Calculations on marcasite-type NiSe2 (Pnnm) with r2SCAN meta-GGA yield a G-modulus of 49.2 GPa, an E-modulus of 122 GPa, a Poisson ratio of 0.24, a D_calc of 6.42 g/cc, an incompressibility K of 77.6 GPa and a universal anisotropy of 0.17. Experiment gives it a density of 6.72 g/cm³ (kullerudite, calculated from cell, X-ray).
With r2SCAN meta-GGA, we obtain for Tb4Co2C3 (P2/m) a C44 of 31.1 GPa, a C55 of 47.8 GPa, a C66 of 34.8 GPa, a C15 of 0.8 GPa, a C25 of 2.0 GPa and a C35 of 11.3 GPa.